The (101) surface of LuCoC in P21/c (no spin) was studied in GGA-PBEsol, where its work function Φ equals 3.2 eV.

Within r²SCAN, the (010) arsenopyrite-type IrN2 surface (film thickness 7.3 Å) is found to have a work function Φ of 5.0 eV.